{"compound": "rhombohedral Rb4Ce3PaS8", "space_group": "R-3m, rhombohedral", "method": "r2SCAN+rVV10", "cell volume (hexagonal axes, Z = 3) [Å³]": 1401, "volume per atom [Å³]": 29.18}
{"compound": "orthorhombic Fr(O2)4", "space_group": "Immm, orthorhombic", "method": "r2SCAN", "cell volume [Å³]": 301.0, "number of atoms in the cell": 18}
{"compound": "trigonal Mg8S5Se2Te", "space_group": "P3m1, trigonal", "method": "r2SCAN", "cell volume [Å³]": 395.1, "number of formula units Z": 1}
{"compound": "tetragonal V3Cr", "space_group": "P4/mmm, tetragonal", "method": "mBEEF", "cell volume [Å³]": 49.88, "number of formula units Z": 1}
{"compound": "orthorhombic FePtNi14", "space_group": "Amm2, orthorhombic", "method": "MACE-MPA-0 (machine-learned potential)", "cell volume [Å³]": 362.4, "number of formula units Z": 2}
{"compound": "cubic Cs4CaCr3Cl12", "space_group": "Im-3, cubic", "method": "r2SCAN", "cell volume [Å³]": 1105, "number of atoms in the cell": 40}
{"compound": "tetragonal Ba3HfO5", "space_group": "P4/mmm, tetragonal", "method": "r2SCAN", "cell volume (Z = 1) [Å³]": 161.5, "volume per atom [Å³]": 17.95}
{"compound": "tetragonal CsAgCl2", "space_group": "I-42d, tetragonal", "method": "r2SCAN", "cell volume (Z = 4) [Å³]": 503.4, "volume per atom [Å³]": 31.46}
{"compound": "MgMn2Rh2P4", "space_group": "P21/m", "method": "r2SCAN+rVV10", "cell volume [Å³]": 259.2, "number of atoms in the cell": 18}
{"compound": "cubic MgIn3", "space_group": "Pm-3m, cubic", "method": "PBEsol", "cell volume (4 atoms) [Å³]": 95.22, "volume per atom [Å³]": 23.81}
{"compound": "AgTe", "space_group": "Pnma", "method": "r2SCAN+D3", "cell volume [Å³]": 825.6, "number of atoms in the cell": 32, "volume per atom [Å³]": 25.80}
{"compound": "cubic MgS", "space_group": "F-43m, cubic", "method": "AM05", "cell volume (8 atoms) [Å³]": 182.3, "volume per atom [Å³]": 22.78}
{"compound": "CaZnGe", "space_group": "P63/mmc", "method": "HISS", "cell volume (Z = 2) [Å³]": 131.5, "volume per atom [Å³]": 21.91}
{"compound": "cubic K4PaNb3O12", "space_group": "Im-3m, cubic", "method": "r2SCAN", "cell volume [Å³]": 547.6, "number of formula units Z": 2}
{"compound": "Rb3K2CuP2", "space_group": "R-3m", "method": "HSE06", "cell volume (hexagonal axes, Z = 3) [Å³]": 752.4, "volume per atom [Å³]": 31.35}
{"compound": "hcp Ti", "method": "PBEsol", "cell volume (2 atoms) [Å³]": 33.54}
{"compound": "CsNaCaI3Br", "space_group": "Pnma", "method": "r2SCAN", "cell volume (Z = 4) [Å³]": 1144}
{"compound": "orthorhombic HfTiCSi", "space_group": "Pmn21, orthorhombic", "method": "PBEsol", "cell volume [Å³]": 107.7, "number of atoms in the cell": 8}
{"compound": "hcp Zn", "method": "PBEsol", "cell volume [Å³]": 28.75, "number of atoms in the cell": 2, "volume per atom [Å³]": 14.38}
{"compound": "geikielite (MgTiO3)", "method": "revPBE", "cell volume (hexagonal axes, 30 atoms) [Å³]": 325.2, "volume per atom [Å³]": 10.84}
{"compound": "rutile VO2", "method": "r2SCAN", "cell volume (Z = 2) [Å³]": 58.34}
{"compound": "monoclinic Al2TaNbO8", "space_group": "C2/m, monoclinic", "method": "PBE", "cell volume [Å³]": 254.3, "number of formula units Z": 2}
{"compound": "trigonal CdSiTeO6", "space_group": "P312, trigonal", "method": "r2SCAN", "cell volume (9 atoms) [Å³]": 102.5, "volume per atom [Å³]": 11.39}
{"compound": "orthorhombic ThNiSi3", "space_group": "Cmmm, orthorhombic", "method": "r2SCAN", "cell volume [Å³]": 347.4, "number of formula units Z": 4}
{"compound": "orthorhombic Co3Ni13", "space_group": "Amm2, orthorhombic", "method": "r2SCAN", "cell volume (Z = 2) [Å³]": 337.9, "volume per atom [Å³]": 10.56}
{"compound": "CaMg2AsBi", "space_group": "P3m1", "method": "PBEsol", "cell volume (5 atoms) [Å³]": 130.5, "volume per atom [Å³]": 26.11}
{"compound": "tetragonal CdGa2SiAs4", "space_group": "I-42m, tetragonal", "method": "PBEsol0", "cell volume (Z = 2) [Å³]": 363.2, "volume per atom [Å³]": 22.70}
{"compound": "rhombohedral Ga4PAsSb2", "space_group": "R3m, rhombohedral", "method": "HSE06", "cell volume (hexagonal axes, 24 atoms) [Å³]": 605.2}
{"compound": "Ti2ZnN MAX phase", "method": "r2SCAN", "cell volume (Z = 2) [Å³]": 104.8}
{"compound": "tetragonal MnGe2", "space_group": "I4/mmm, tetragonal", "method": "LDA", "cell volume (6 atoms) [Å³]": 79.53, "volume per atom [Å³]": 13.25}
{"compound": "orthorhombic Ir4CuPd3", "space_group": "Fmm2, orthorhombic", "method": "r2SCAN", "cell volume (32 atoms) [Å³]": 455.7}
{"compound": "orthorhombic Zn3Sn5", "space_group": "Pmmm, orthorhombic", "method": "PBEsol", "cell volume [Å³]": 179.4, "number of formula units Z": 1}